trigonal S2Se2SnV [P-3m1], (0001) in-plane biaxial strain of -1% | PBEsol+DMFT | linear specific heat coefficient γ 23.352 mJ/(mol K²)
orthorhombic Co5MoPt6 [Immm] | PBEsol+DMFT | linear specific heat coefficient γ 164.5 mJ/(mol K²)
tetragonal AgCuIn8Ni2 [P422] | PBEsol+DMFT | linear specific heat coefficient γ 15.37 mJ/(mol K²)
tetragonal RhW(101) [P4/mmm], 4.5 Å slab | PBEsol+DMFT | linear specific heat coefficient γ 5.842 mJ/(mol K²)
tetragonal CuFeIr6 [P4/mmm], cell parameters taken from FePt6Cu | PBEsol+DMFT | linear specific heat coefficient γ 33.496 mJ/(mol K²)
trigonal Au7Pd2 [P-31m] | PBEsol+DMFT | linear specific heat coefficient γ 6.273 mJ/(mol K²)
orthorhombic AsNiTe [Pmn21] | PBEsol+DMFT | linear specific heat coefficient γ 4.719 mJ/(mol K²)
tetragonal Rh2Sn2Sr(101) [I4/mmm], 4.1 Å slab | PBEsol+DMFT | linear specific heat coefficient γ 12.650 mJ/(mol K²)
orthorhombic Hf2MoN3 [Immm] | PBEsol+DMFT | linear specific heat coefficient γ 5.586 mJ/(mol K²)
orthorhombic Co2Ga8Mn(110) [Cmmm], 12.8 Å slab | PBEsol+DMFT | linear specific heat coefficient γ 46.71 mJ/(mol K²)
rhombohedral Pd2SnTi2(0001) [R-3m], 9.5 Å slab | PBEsol+DMFT | linear specific heat coefficient γ 14.830 mJ/(mol K²)
trigonal LuO6Ti2Y [P-3m1] | PBEsol+DMFT | linear specific heat coefficient γ 39.81 mJ/(mol K²)
CuTiZr, (110) slab, approximately 9 Å thick, with Au on the outermost Cu sites | PBEsol+DMFT | linear specific heat coefficient γ 14.328 mJ/(mol K²)
Fe4CoIn5 [P4/mmm] | PBEsol+DMFT | linear specific heat coefficient γ 150.0 mJ/(mol K²)
orthorhombic MoTaW2 [Immm], external pressure of 16 GPa | PBEsol+DMFT | linear specific heat coefficient γ 3.504 mJ/(mol K²)
orthorhombic Ni2Ta3W [Fmm2] | PBEsol+DMFT | linear specific heat coefficient γ 12.996 mJ/(mol K²)
orthorhombic AuS4V2(110) [Imm2], 6.1 Å slab | PBEsol+DMFT | linear specific heat coefficient γ 10.038 mJ/(mol K²)
tetragonal InRuSc(110) [I4mm], 4.7 Å slab | PBEsol+DMFT | linear specific heat coefficient γ 7.302 mJ/(mol K²)
monoclinic Co3CuPt2 [C2/m] | PBEsol+DMFT | linear specific heat coefficient γ 131.58 mJ/(mol K²)
cubic MgNi2Zr [Fm-3m], [001], [110] shear strain component = +2.25% | PBEsol+DMFT | linear specific heat coefficient γ 8.040 mJ/(mol K²)
NiPt, (001) slab, ~8 Å thick | PBEsol+DMFT | linear specific heat coefficient γ 15.052 mJ/(mol K²)
orthorhombic Al4Co6TiW [Pmmm] | PBEsol+DMFT | linear specific heat coefficient γ 51.28 mJ/(mol K²)
tetragonal O5Ti4 [I4/m], (001) plane strained biaxially by +2%, remaining dimensions unchanged | PBEsol+DMFT | linear specific heat coefficient γ 14.562 mJ/(mol K²)
tetragonal Ru2Ta2W [I4mm] | PBEsol+DMFT | linear specific heat coefficient γ 19.830 mJ/(mol K²)
rhombohedral COV2 [R3m] | PBEsol+DMFT | linear specific heat coefficient γ 7.668 mJ/(mol K²)
orthorhombic FeIr2Rh [Pmm2] | PBEsol+DMFT (remark: not the ground state) | linear specific heat coefficient γ 30.356 mJ/(mol K²)
LaRh2O6 [P-31m] | PBEsol+DMFT | linear specific heat coefficient γ 57.051 mJ/(mol K²)
tetragonal AgNiPtW [I-4m2] | PBEsol+DMFT | linear specific heat coefficient γ 8.564 mJ/(mol K²)
trigonal Se4Te2Ti3 [P3m1], external pressure of 3 GPa | PBEsol+DMFT | linear specific heat coefficient γ 9.657 mJ/(mol K²)
hexagonal Cu3Nb4 [P6/mmm] | PBEsol+DMFT | linear specific heat coefficient γ 19.586 mJ/(mol K²)
rhombohedral Al4Cu2Fe(0001) [R-3m], 13.2 Å slab | PBEsol+DMFT | linear specific heat coefficient γ 13.909 mJ/(mol K²)
monoclinic B2MoV [Pm] | PBEsol+DMFT | linear specific heat coefficient γ 5.272 mJ/(mol K²)